DFT results

crystal, symmetry, functional, bulk modulus B [GPa]
La₃Cu₄In₂, #12, r2SCAN, 66
orthorhombic CaH₂, -, r2SCAN, 49
Ba₂MnF₆, #139, r²SCAN+U, 60
SrSn₂Sb₂As₄, #164, r2SCAN, 42